First-principles data

rhombohedral Bi2 Sn3 Te6 (R3m) / r²SCAN+rVV10 / unit cell volume (hexagonal axes, 33 atoms) 1109 Å³
tetragonal H5 Mg2 Ni2 (P4/mmm) / DFT (PBEsol) / unit cell volume 70.38 Å³ / number of atoms in the cell 9
VCoSi2 (P4/mmm) / r2SCAN meta-GGA / unit cell volume 45.88 Å³ / number of atoms in the cell 4
Sn3TiS5Se3 (P3m1) / rVV10 / unit cell volume (Z = 1) 287.0 Å³
NaFe4In2SbO12 (Pmna) / r²SCAN+U / unit cell volume 468.8 Å³ / number of formula units Z 2
tetragonal ordered Cs0.5K0.5MgF3 (P4/mmm) / r2SCAN meta-GGA / unit cell volume (10 atoms) 136.2 Å³
1T-TiTe2 (P-3m1) / rev-vdW-DF2 / unit cell volume 79.47 Å³ / number of atoms in the cell 3 / volume per atom 26.49 Å³
cubic Fe1 Ni1 (Pm-3m) / DFT (PBE) / unit cell volume 23.18 Å³ / number of atoms in the cell 2
monoclinic Fe3 Ni1 O6 (P21) / r²SCAN+U / unit cell volume (20 atoms) 199.2 Å³ / volume per atom 9.960 Å³
tetragonal Se5 Sn4 Zn1 (I4/mmm) / MACE-MPA-0 (machine-learned potential) / unit cell volume (Z = 2) 551.8 Å³
NaGaGeSe4 (I-4) / r²SCAN+rVV10 / unit cell volume (Z = 2) 371.3 Å³
monoclinic C10H11BrO (P21) / r²SCAN+rVV10 / unit cell volume 433.8 Å³ / number of formula units Z 2
chalcopyrite CdSnAs2 (I-42d) / PET-MAD-S 1.6+D3(BJ) (machine-learned potential) / unit cell volume (16 atoms) 446.5 Å³
tetragonal Ca2 Pd1 Rh4 Sb3 (P-4m2) / r2SCAN meta-GGA / unit cell volume 202.5 Å³ / number of atoms in the cell 10
ZnSn3O4 (P4mm) / PBE+D3(BJ) / unit cell volume (8 atoms) 137.6 Å³
NiPdSi2 (P4mm) / HSE06 hybrid DFT / unit cell volume (Z = 1) 50.90 Å³
Y5Pt3 (P63/mcm) / r2SCAN meta-GGA / unit cell volume (Z = 2) 382.6 Å³
1T-CrTe2 (P-3m1) / MS2 / unit cell volume 75.36 Å³ / number of formula units Z 1
rhombohedral Cd3 Mn1 Na1 P3 (R3m) / r²SCAN+rVV10 / unit cell volume (hexagonal axes) 514.8 Å³ / number of formula units Z 3
CaGa2Se4 (I-4) / DFT (PBE) / unit cell volume 390.3 Å³ / number of formula units Z 2
cubic Li8 O1 S3 (Pm-3m) / PBEsol+D3(BJ) / unit cell volume 153.8 Å³ / number of formula units Z 1
tetragonal Al1 Mo2 Re1 Si5 (I4mm) / r2SCAN meta-GGA / unit cell volume (18 atoms) 241.2 Å³
CdNi2 (Pnma) / DFT (PBEsol) / unit cell volume 156.2 Å³ / number of formula units Z 4
tetragonal B1 La1 Rh1 Si2 (I4mm) / r2SCAN meta-GGA / unit cell volume 160.7 Å³ / number of atoms in the cell 10